Simulation summary

| Crystal | Space group | Theory | Result |
|---|---|---|---|
| La$_4$ON$_2$ | R$\bar{3}$m, No. 166 | r2SCAN+rVV10 | cell volume (hexagonal axes) 444.6 Å³; number of formula units Z 3 |
| Ga$_2$MoWO$_8$F$_2$ | P$\bar{4}$m2, No. 115 | HSE06 | cell volume (14 atoms) 185.1 Å³; volume per atom 13.22 Å³ |